Task: estimate the r2SCAN+rVV10 result for HfTiS$_{4}$ (P2/m) (temperature: 300 K).
Answer: median speed (heat carriers along the worst direction) 1.8 km/s and median lifetime (heat carriers along the worst direction) 68 ps